Computed values

1. InBiS2 [Cm]: r²SCAN+rVV10 volume of the conventional unit cell 214.2 Å³, number of atoms in the cell 8
2. KBaVO4 [Pnma]: PBE0 volume of the conventional unit cell (28 atoms) 479.6 Å³
3. Mn2PdCo3 [Amm2, no. 38]: DFT-PBEsol (remark: doubtful) volume of the conventional unit cell (Z = 2) 131.8 Å³, volume per atom 10.98 Å³
4. SnSiGe2 [C2/m, no. 12]: PET-OMat-S (machine-learned potential) volume of the conventional unit cell (16 atoms) 411.5 Å³
5. Bi4PO4Br [C2/m, no. 12]: DFT-PBE volume of the conventional unit cell (Z = 2) 398.8 Å³, volume per atom 19.94 Å³
6. magnesium silicon phosphide [P3m1, no. 156]: r²SCAN+D3(BJ) volume of the conventional unit cell 84.17 Å³, number of formula units Z 1
7. MnW2Ti [P4/nmm, no. 129]: SevenNet-l3i5 (machine-learned potential) volume of the conventional unit cell (Z = 2) 119.1 Å³
8. antifluorite potassium selenide: DFT-PBEsol volume of the conventional unit cell 442.2 Å³, number of atoms in the cell 12
9. SnSi2Ge2 [Cm, no. 8]: GFN1-xTB (tight binding) volume of the conventional unit cell 492.8 Å³, number of formula units Z 4
10. GaCrO3 [R32, no. 155]: DFT-PBEsol volume of the conventional unit cell (hexagonal axes) 288.4 Å³, number of formula units Z 6
11. Li2CdMnF7 [Imma]: PBE+U volume of the conventional unit cell (Z = 4) 600.2 Å³
12. Mg30ZnCrO32 [P4/mmm]: r²SCAN+U volume of the conventional unit cell 599.0 Å³, number of atoms in the cell 64